rigid-ion Morse (force field) gives trigonal MgZnO₂ (P3m1) (3/3 superlattice) a V/N of 11.8 Å³ per atom.